First-principles data

* Ca2ZnSbN in P4/mmm: r2SCAN nearest-neighbour Zn–N distance 2.01 angstrom, nearest-neighbour Ca–N distance 2.50 angstrom, nearest-neighbour Ca–Sb distance 3.20 angstrom
* double perovskite ScBa<sub>2</sub>SbO<sub>6</sub>: r2SCAN+rVV10 volume per atom 14 Å³/atom
* neodymium cadmium telluride Nd<sub>2</sub>CdTe<sub>4</sub> in Fd-3m, (111) surface plane: r2SCAN specific surface energy 0.4 J/m^2
* barium niobium oxide Ba<sub>4</sub>Nb<sub>2</sub>O<sub>9</sub> in P6<sub>3</sub>/m, native oxygen interstitial (O<sub>i</sub>): HSE06 (remark: further charges may be stable) trap level E<sub>t</sub> − E<sub>v</sub> (0/2-) 2.35 eV, trap depth E<sub>c</sub> − E<sub>t</sub> (0/2-) 2.80 eV